Simulation summary

## SrPdCu2 in R-3m, no. 166, at the lattice parameters of SrAgCu2
r²SCAN results
c-axis resistivity–mean free path product: 27.90 10⁻¹⁶ Ω m²

## Au2Sn in I4/mmm, no. 139
r²SCAN results
c-axis resistivity–mean free path product: 14.83 10⁻¹⁶ Ω m²